hexagonal Mg2NiAl (space group P6_3/mmc), uniaxial [1-100] strain of -0.75%; PET-OMat-S (machine-learned potential); volume: 16.8 Å³/atom
Zn4V2O9 (space group P21); r2SCAN; elastic constant C44: 37.8 GPa; elastic constant C55: 38.8 GPa; elastic constant C66: 30.8 GPa; elastic constant C15: 12.2 GPa; elastic constant C25: 10.4 GPa; elastic constant C35: 4.2 GPa
WZr2Se3Te3 (space group Cm), at 4 GPa; optB88-vdW; N(E) within ~0.2 eV of E_F: 0.498 states/eV per atom
tetragonal SrLa2SnO (space group P4/mmm); r2SCAN+rVV10; Sn 5p orbital occupancy per atom: 3.3; mean energy of the filled tin 5p states measured from the Fermi level: -2.15 eV; O 2p orbital occupancy per atom: 4.8; mean energy of the filled oxygen 2p states measured from the Fermi level: -5.55 eV